First-principles data

intermetallic Ti2Ni3 [Cmcm], +2% [100] uniaxial strain
functional: DFT-r2SCAN
density of states within about 0.2 eV of the Fermi level: 0.686 states/eV per atom
energy relative to the unstrained cell: 3.060 meV/atom
uniaxial stress, positive in tension: 4.076 GPa

SrMgZnF6 [P-31c], O on F's site
functional: r2SCAN with HSE06 band edges
zero phonon line (hole capture at charge -1): 3.95 eV

BaMnBiF (barium manganese bismuth fluoride) [P4/nmm]
functional: r2SCAN+rVV10 and PBEsol+U
static permittivity: 14.3

Ar(100) (Fm-3m) grown on 4H SiC(11-20)
functional: r2SCAN+rVV10 with HSE06 band edges
valence offset (film less substrate): -4.76 eV
conduction offset (film less substrate): 2.51 eV

C2H10Li2N2O8S2 [C2/c], positive charge carriers (holes)
functional: r2SCAN + SOC
remark: The holes are so heavy that they may hop rather than move in bands, which the calculation assumes
Seebeck coefficient at 900 K (doping 1e+18 per cm³): 917 μV/K
Seebeck coefficient at 900 K (doping 1e+19 per cm³): 719 μV/K
Seebeck coefficient at 900 K (doping 1e+20 per cm³): 520 μV/K
Seebeck coefficient at 900 K (doping 1e+21 per cm³): 321 μV/K

Fe5Co6Al [Immm]
functional: DFT-r2SCAN
largest atomic moment: 3.10 μB
magnetisation: 2.11 T
size of the spin polarisation at Fermi level: 48 %
lead of parallel spins over the best other order: 194 meV per magnetic atom

Na3CoO2 (sodium cobalt oxide) [P42/mnm]
functional: GW (G₀W₀@r2SCAN)
calculated widest gap near the Fermi level: 1.370 eV
calculated gap between filled and empty levels: 1.370 eV

Ge1 Sb1 Zr4 [P4/mcc]
functional: DFT-r2SCAN
interband ε2 (3 eV): 14
interband ε2 (5 eV): 10

C9H10BF3N3P [P21]
functional: r2SCAN+rVV10
energy of formation: -0.42 eV per atom

CaMgSn2O6 [Amm2], 1 + 1 superlattice
functional: rigid-ion Morse (force field)
highest zone-centre vibration of the computed cell: 759.5 cm⁻¹

C8H12CdCl2N6O6 [P-1]
functional: r2SCAN+rVV10
mean Bader basin volume (Cd): 15.2 Å³
mean Bader basin volume (C): 7.2 Å³
mean Bader basin volume (O): 16.4 Å³
mean Bader basin volume (N): 13.1 Å³
mean Bader basin volume (H): 4.2 Å³
mean Bader basin volume (Cl): 31.6 Å³

Cr2RhPuO8 (chromium rhodium plutonium oxide) [Cmmm]
functional: r2SCAN+U
magnetisation: 0.62 T